Simulation summary

Within r²SCAN, Ta2AlC MAX phase is found to have a root mean square atomic displacement (Ta, ∥ c, 298 K) of 0.050 Å, an rms vibrational amplitude of tantalum in a direction perpendicular to c at 298 K of 0.049 Å, a root mean square atomic displacement (Al, ∥ c, 298 K) of 0.058 Å, an rms vibrational amplitude of aluminum in a direction perpendicular to c at 298 K of 0.085 Å, a root mean square atomic displacement (C, ∥ c, 298 K) of 0.062 Å and an rms vibrational amplitude of carbon in a direction perpendicular to c at 298 K of 0.057 Å.

Ge3N4 (P31c) was studied in r²SCAN, where its root mean square atomic displacement (Ge, ∥ c, 298 K) equals 0.054 Å, its rms vibrational amplitude of germanium in a direction perpendicular to c at 298 K equals 0.055 Å, its root mean square atomic displacement (N, ∥ c, 298 K) equals 0.070 Å and its rms vibrational amplitude of nitrogen in a direction perpendicular to c at 298 K equals 0.072 Å.

LaB2C2 (P4/mbm, no. 127) was studied in r²SCAN, where its root mean square atomic displacement (La, ∥ c, 298 K) equals 0.064 Å, its rms vibrational amplitude of lanthanum in a direction perpendicular to c at 298 K equals 0.064 Å, its root mean square atomic displacement (B, ∥ c, 298 K) equals 0.078 Å, its rms vibrational amplitude of boron in a direction perpendicular to c at 298 K equals 0.057 Å, its root mean square atomic displacement (C, ∥ c, 298 K) equals 0.082 Å and its rms vibrational amplitude of carbon in a direction perpendicular to c at 298 K equals 0.055 Å.

USb2O6 (C2/m, no. 12) was studied in r2SCAN+rVV10, where its root mean square displacement (RMSD) of U along the crystallographic a axis at 298 K equals 0.079 Å, its rms vibrational amplitude of U in the b direction at 298 K equals 0.062 Å, its root mean square atomic displacement (U, ∥ c, 298 K) equals 0.096 Å, its root mean square displacement (RMSD) of Sb along the crystallographic a axis at 298 K equals 0.078 Å, its rms vibrational amplitude of Sb in the b direction at 298 K equals 0.078 Å and its root mean square atomic displacement (Sb, ∥ c, 298 K) equals 0.092 Å.

Within r²SCAN, α-ZnP2O6 (C2/c, no. 15) is found to have a root mean square displacement (RMSD) of O along the crystallographic a axis at 298 K of 0.088 Å, an rms vibrational amplitude of O in the b direction at 298 K of 0.102 Å and a root mean square atomic displacement (O, ∥ c, 298 K) of 0.090 Å.

Cs(NH3)NH2 (Pnma) was studied in r²SCAN, where its root mean square displacement (RMSD) of H along the crystallographic a axis at 298 K equals 0.236 Å, its rms vibrational amplitude of H in the b direction at 298 K equals 0.276 Å and its root mean square atomic displacement (H, ∥ c, 298 K) equals 0.236 Å.

Within r2SCAN+rVV10, Ho(OH)2Cl (P2_1/m, no. 11) is found to have a root mean square displacement (RMSD) of Ho along the crystallographic a axis at 298 K of 0.075 Å, an rms vibrational amplitude of Ho in the b direction at 298 K of 0.065 Å, a root mean square atomic displacement (Ho, ∥ c, 298 K) of 0.089 Å, a root mean square displacement (RMSD) of O along the crystallographic a axis at 298 K of 0.085 Å, an rms vibrational amplitude of O in the b direction at 298 K of 0.088 Å and a root mean square atomic displacement (O, ∥ c, 298 K) of 0.089 Å.

Ni2HfGeO6 (R3) was studied in r2SCAN+U, where its root mean square atomic displacement (O, ∥ c, 298 K) equals 0.070 Å and its rms vibrational amplitude of oxygen in a direction perpendicular to c at 298 K equals 0.066 Å.

MgGa2GeO6 (C2/c, no. 15) was studied in r²SCAN, where its root mean square displacement (RMSD) of Ge along the crystallographic a axis at 298 K equals 0.070 Å, its rms vibrational amplitude of Ge in the b direction at 298 K equals 0.071 Å, its root mean square atomic displacement (Ge, ∥ c, 298 K) equals 0.066 Å, its root mean square displacement (RMSD) of O along the crystallographic a axis at 298 K equals 0.087 Å, its rms vibrational amplitude of O in the b direction at 298 K equals 0.087 Å and its root mean square atomic displacement (O, ∥ c, 298 K) equals 0.084 Å.